Simulation summary

formula; symmetry; theory; result
B2 NbRu; -; GGA-PBE; "cell volume V 31.89 Å³; number of formula units Z 1; volume per atom 15.94 Å³"
fluorite-type NiSi₂; -; r²SCAN; "volume of the unit cell 156.0 Å³; number of formula units Z 4; volume per atom 13.00 Å³"
Na₂TbPuTe₄; P2/m; r2SCAN+rVV10; cell volume (8 atoms) 254.6 Å³
Au₂Ga₂Sb; P6₃/mmc; r²SCAN; cell volume V (10 atoms) 209.9 Å³
Cd₂SiMoO₇; Cm; GGA-PBEsol; "volume of the conventional unit cell 302.1 Å³; number of formula units Z 2"
Hf₄CN₃; Pm3̄m; GGA-PBE; "unit cell volume 95.41 Å³; number of atoms in the cell 8"
Ba₃Lu₂O₇; I4/mmm; HSE; "volume of the conventional unit cell 404.9 Å³; number of atoms in the cell 24"
Pd4Ag2ZnCd; P4/mmm; optB86b-vdW; "cell volume 126.4 Å³; number of formula units Z 1"
AgIn₃As₂Se₂; P4̄m2; SevenNet-l3i5 (machine-learned potential); volume of the conventional unit cell (8 atoms) 234.7 Å³
Sn2C3Si3; R3m; LDA; unit cell volume (hexagonal axes, 24 atoms) 361.9 Å³
TiMoAlN; P-6m2; LDA; cell volume (8 atoms) 101.2 Å³
Li₂AlH₅; P4/mmm; r2SCANh; cell volume V (Z = 1) 79.58 Å³
Ni₂AgAl₅; Imm2; r²SCAN; "unit cell volume 223.0 Å³; number of atoms in the cell 16"
Pt₈Ni₂ZnHg; I4/mmm; vdW-DF2; "unit cell volume 402.9 Å³; number of formula units Z 2"
NiPd₂In₃; P3m1; SevenNet-l3i5 (machine-learned potential); "cell volume 116.8 Å³; number of atoms in the cell 6; volume per atom 19.46 Å³"
Ti2Cu2Be15; R-3m; r²SCAN; volume of the conventional unit cell (hexagonal axes, Z = 3) 522.7 Å³
Be₆S₅O; P31m; r²SCAN; "unit-cell volume (12 atoms) 155.3 Å³; volume per atom 12.94 Å³"
MnCoAl12; Amm2; GGA-PBE; conventional cell volume (Z = 2) 424.8 Å³
BaCaRh₂In₄; Amm2; r²SCAN; "volume of the conventional unit cell 385.1 Å³; number of formula units Z 2"
Y₂Sc₂O₄(OH)₂Se; P6₃/mmc; vdW-DF-cx; "unit cell volume (Z = 2) 324.7 Å³; volume per atom 12.49 Å³"
AgAuTeSe₃; P2₁/m; r2SCAN+rVV10; volume of the unit cell (Z = 2) 293.4 Å³
BaTa₄O₆; P4/mmm; WC; "cell volume (11 atoms) 141.8 Å³; volume per atom 12.89 Å³"
NbNi; P4/mmm; r²SCAN; volume of the unit cell (2 atoms) 28.05 Å³
In4Al3GaO12; P-1; r²SCAN; "unit cell volume (20 atoms) 199.4 Å³; volume per atom 9.969 Å³"